Simulation summary

Q: What does r2SCAN give for berthierite (FeSb2S4)?
A: The unit cell volume (Z = 4) is 570.1 Å³ and the volume per atom is 20.36 Å³.

Task: estimate the r2SCAN result for Sn6TiO8 (space group P2_1/c).
Answer: volume of the conventional unit cell 524.7 Å³ and number of atoms in the cell 30

Q: What does LDA give for Zn2LaAs2 (space group P-3m1)?
A: The unit cell volume (5 atoms) is 104.1 Å³.

Q: What does PBE give for Al2BiLaO6 (space group R32)?
A: The unit cell volume (hexagonal axes) is 333.4 Å³ and the number of atoms in the cell is 30.

Q: What does r2SCAN+rVV10 give for sodium hexafluorophosphate (space group Fm-3m)?
A: The unit cell volume is 453.4 Å³ and the number of formula units Z is 4.

Q: What does LDA give for CuAuCa (space group Imm2)?
A: The conventional cell volume (12 atoms) is 228.3 Å³ and the volume per atom is 19.03 Å³.

Q: What does r2SCAN give for chalcopyrite silver aluminium sulfide?
A: The cell volume V (Z = 4) is 339.7 Å³ and the volume per atom is 21.23 Å³.

Q: What does HSE06+D3(BJ) give for C32H26N2O4 (space group P-1) (remark: doubtful: the cell isn't fully relaxed)?
A: The conventional cell volume (Z = 1) is 563.6 Å³.

Task: estimate the r2SCAN+U result for MnMg14CuO16 (space group Pmmm).
Answer: unit cell volume 300.8 Å³ and number of atoms in the cell 32

Task: estimate the HSE06 result for InSc5N6 (space group P2/m).
Answer: unit cell volume (12 atoms) 138.1 Å³

Task: estimate the GFN1-xTB (tight binding) result for SnGe6Si (space group P3m1).
Answer: volume of the unit cell 199.3 Å³ and number of formula units Z 1

Q: What does PET-OMAD-S (machine-learned potential) give for InScYN3 (space group P3m1)?
A: The unit cell volume (Z = 1) is 75.80 Å³ and the volume per atom is 12.63 Å³.